{"compound": "Ni3AgN", "space_group": "Pm-3m", "system": "-3% biaxial strain in the (001) plane", "method": "HSE06", "density of states within about 0.2 eV of the Fermi level [states/eV per atom]": 0.190, "spin polarisation near the Fermi level [%]": -16.47, "largest spin moment on one atom [μB]": 0.674, "energy relative to the unstrained cell [meV/atom]": 17.09, "mean in-plane stress, positive in tension [GPa]": -5.587}
{"compound": "CoCrPaO6", "space_group": "#2", "method": "r2SCAN+U", "field gradient Vzz (Cr) [×10²¹ V/m²]": 10.9, "field gradient's asymmetry (Cr)": 0.14, "quadrupole coupling size (Cr) [MHz]": 39.7, "highest NQR line (Cr) [MHz]": 19.9}